[r2SCAN+D3(BJ)] monoclinic As2Se3 in P21/c, ε_[001] = -3%, uniaxial: theoretical band gap = 1.52 eV; vs observed: unstrained As2Se3 (P21/c): band gap 1.8 eV
[r2SCAN] LaMg2Au4In in R-3m: wavelength of the dip in R(λ) = 740 nm, dip reflectivity R_dip = 60 %
[r2SCAN] HoCoSi in Pnma: shear modulus = 63.5 GPa, Young's modulus of elasticity = 158 GPa, Poisson's ratio ν = 0.24, ρ_calc = 8.53 g cm⁻³, bulk modulus −V(∂P/∂V) = 97.9 GPa, A^U = 1.3
[r2SCAN] HfTi3C2N2 in P4/mmm, substitutional Mo on the Ti site (next to 4 C and 2 N), 1-in-12 replacement: unit-cell edge length a = 4.391 Å, lattice constant c = 4.345 Å, average bond length at the dopant site (6 nearest neighbors) = 2.228 Å, per-atom volume change ΔV/V_0 = 0.045 %
[r2SCAN+rVV10] beta-cristobalite SiO2 in I-42d, substitutional Fe on the Si site, 1-in-8 replacement: total spin moment m_s of the cell = 4 Bohr magnetons, maximum site-projected spin moment = 3.084 Bohr magnetons
[r2SCAN+rVV10] RbPrSiTe4 in P21/m: distance between the nearest silicon and tellurium atoms = 2.48 Å, distance between the nearest praseodymium and tellurium atoms = 3.21 Å, distance between the nearest rubidium and tellurium atoms = 3.61 Å
[r2SCAN+U] Li2FeCl4 in Imma: distance between the nearest lithium and chlorine atoms = 2.36 Å, distance between the nearest iron and chlorine atoms = 2.43 Å
[r2SCAN] Ba3Al2In4 in C2/m, 1.5 GPa: maximum first-shell bond length around aluminum = 3.076 Å, volumetric change = -3.928 %
[r2SCAN] Er6Zn23Ge in Fm-3m: average Er Bader charge = 1.51 e, average Zn Bader charge = -0.31 e, average Ge Bader charge = -1.83 e
[r2SCAN+rVV10] Ba3GaS4Cl in Pnma: formation energy from the elements = -2.20 eV per atom
[PET-MAD-S 1.6 (machine-learned potential)] cristobalite-type BAsO4, (110) biaxial strain, ε = +2.4%: strain-induced change in total energy = 5.510 meV/atom, average of the two in-plane principal stresses (tension taken as positive) = 3.133 GPa
[PBEsol] half-Heusler TiPtGe in F-43m: Hill shear modulus = 64.66 GPa, Hill-averaged Young's modulus = 172.0 GPa, elastic stiffness constant C11 = 224.9 GPa, elastic stiffness constant C12 = 139.9 GPa, elastic stiffness constant C44 = 85.72 GPa, isotropic Poisson ratio (VRH) = 0.330
[r2SCAN+rVV10 with HSE06 band edges] MgCd3S4 in P-43m, Mg vacancy, optimal growth conditions for forming the defect (remark: further charges may be stable): formation energy for E_F in the middle of the band gap = 2.17 eV
[PBEsol] Sn4ZnPbS2Te4 in Cm: cell volume per atom = 29.1 Å^3/atom
[r2SCAN] CrNiB3 in Cmcm: formation energy from the elements = -0.31 eV per atom
[r2SCAN] Hf4CuAg in P4/mmm: N_5d(E_F) of Hf in states/(eV·Hf atom) = 0.42, N_3d(E_F) of Cu in states/(eV·Cu atom) = 0.062, N_4d(E_F) of Ag in states/(eV·Ag atom) = 0.033
[r2SCAN+rVV10] Cs3NdPm2Te6 in C2/m: distance between the nearest promethium and tellurium atoms = 3.17 Å, distance between the nearest neodymium and tellurium atoms = 3.19 Å, distance between the nearest cesium and tellurium atoms = 3.78 Å
[r2SCAN] Zr2IrCu in Fm-3m: intraband plasma frequency = 4.61 eV, v_F,rms = 4.33 ×10⁵ m/s, λ × ρ_0 = 10.8 ×10⁻¹⁶ Ω m²
[r2SCAN] TaMo3Fe8 in P3m1: Ta-site V_zz = -0.27 ×10²¹ V/m², asymmetry parameter η of the Ta EFG tensor = 0.00, Ta NQCC (absolute value) = 20.6 MHz, maximum tantalum nuclear quadrupole resonance (NQR) frequency = 4.41 MHz
[phonons alone in r2SCAN, at 300 K] Hf5Al2C3 in R-3m: electron MFP at room temperature from r²SCAN = 10.8 nm
[r2SCAN] Mn2NbAl in Fm-3m: N_3d(E_F) of Mn in states/(eV·Mn atom) = 0.76, N_4d(E_F) of Nb in states/(eV·Nb atom) = 0.71, N_3p(E_F) of Al in states/(eV·Al atom) = 0.31
[the RPA on formation and cohesion (on r2SCAN's orbitals)] NbRuB3 in Cmcm: atomisation energy per atom within the random phase approximation (RPA) = 6.63 eV per atom, formation energy from exact exchange plus RPA correlation (EXX+RPA) = -0.57 eV per atom
[r2SCAN+U] Mg2MnF6 in P-31m: one-dimensional rms displacement of Mg atoms at 0 K = 0.051 Å, one-dimensional rms displacement of Mn atoms at 0 K = 0.044 Å, one-dimensional rms displacement of F atoms at 0 K = 0.060 Å
[r2SCAN+rVV10] LiTlPbCl6 in P-31c: Li-site V_zz = -0.009 ×10²¹ V/m², asymmetry parameter η of the Li EFG tensor = 0.00, Li NQCC (absolute value) = 0.0086 MHz, maximum lithium nuclear quadrupole resonance (NQR) frequency = 0.0043 MHz, Tl-site V_zz = 1.18 ×10²¹ V/m², asymmetry parameter η of the Tl EFG tensor = 0.00
[r2SCAN] Ba6ZnRu2O12 in C2/m: √⟨u_a²⟩ of Ba at 298 K = 0.085 Å, rms displacement u_rms of Ba along [010] at T = 298 K = 0.085 Å, rms thermal displacement of Ba atoms parallel to c at 298 K = 0.075 Å, √⟨u_a²⟩ of Zn at 298 K = 0.089 Å, rms displacement u_rms of Zn along [010] at T = 298 K = 0.090 Å, rms thermal displacement of Zn atoms parallel to c at 298 K = 0.075 Å
[r2SCAN shifted to the HSE06 gap] SrTeF6 in C2/m: E_onset (direct absorption, α = 1/μm) = 5.03 eV, theoretical blueshift of the absorption onset from the bandgap = 0.10 eV, E_onset (direct absorption, α = 10/μm) = 5.07 eV, coefficient of direct absorption for 589 nm light = 0.00 per μm, ideal solar cell efficiency for a 0.5 μm thick absorber with direct absorption only = 0.0 %
[r2SCAN] HfPdAs in P-62m: pressure derivative of the highest mode frequency = 2.4 cm-1/GPa, −d ln ω_max/d ln V = 1.56, lowest mode gamma of vibrations at 50 cm-1 or higher = 1.56, B = 157 GPa
[r2SCAN] K3Zn(NO3)Cl4 in Pnma: average phonon frequency of the K atoms = 105 cm^-1, average phonon frequency of the Zn atoms = 156 cm^-1, average phonon frequency of the N atoms = 938 cm^-1, average phonon frequency of the Cl atoms = 141 cm^-1, average phonon frequency of the O atoms = 459 cm^-1
[r2SCAN+rVV10] Mg2Cd2TeSe3 in C2, (101) surface, ending in Mg over Cd2TeSe3: tensile surface stress τ averaged over in-plane directions = 0.2 N/m
[HSE06] Ti5W in Cmmm: formation energy from the elements = 0.07 eV per atom
[r2SCAN+SOC] PtSnS4 in P2/m (remark: The undoped crystal's own electrons and holes change the coefficient by 10 μV/K or more up to 10¹⁸ per cm³ at 900 K, and the second set's often at heavier doping and lower temperature too. Those values hang on the gap, and on giving electrons and holes the same relaxation time. r2SCAN usually makes a gap too narrow. HSE06 gives these bands a gap of 1.82 eV): undoped conductivity σ divided by scattering time τ at 600 K = 5.5e-05 ×10¹⁸ per Ω m s, undoped conductivity σ divided by scattering time τ at 900 K = 0.0062 ×10¹⁸ per Ω m s
[r2SCAN+SOC] HfZr3O8 in I-42m, holes: thermoelectric power at 600 K and a carrier density of 1e+18 cm⁻³ = 858 μV K⁻¹, thermoelectric power at 600 K and a carrier density of 1e+19 cm⁻³ = 660 μV K⁻¹, thermoelectric power at 600 K and a carrier density of 1e+20 cm⁻³ = 462 μV K⁻¹, thermoelectric power at 600 K and a carrier density of 1e+21 cm⁻³ = 267 μV K⁻¹